Within r²SCAN+rVV10, harmonic, orthorhombic Pt₇I₈Br₆ (space group Cmce, No. 64) is found to have a lowest optical phonon frequency ω_opt(Γ) in r2SCAN (< 0 if imaginary) of 15 1/cm, a max. phonon frequency at q = 0 (r2SCAN, without NAC) of 201 1/cm, a minimum r2SCAN phonon frequency at cell-doubling zone-boundary points (negative if imaginary) of 10 1/cm, a r2SCAN most negative phonon frequency (0 if no imaginary modes) of 0 1/cm, an upper limit of the r2SCAN phonon spectrum of 202 1/cm and an average phonon frequency ⟨ω⟩ calculated with r2SCAN of 118 1/cm.
hexagonal La₃MoAs₅ (space group P6₃/mcm, No. 193) was studied in r²SCAN+rVV10, harmonic, where its lowest optical phonon frequency ω_opt(Γ) in r2SCAN (< 0 if imaginary) equals -70 1/cm, its max. phonon frequency at q = 0 (r2SCAN, without NAC) equals 201 1/cm, its minimum r2SCAN phonon frequency at cell-doubling zone-boundary points (negative if imaginary) equals -48 1/cm, its r2SCAN most negative phonon frequency (0 if no imaginary modes) equals -70 1/cm and its upper limit of the r2SCAN phonon spectrum equals 205 1/cm.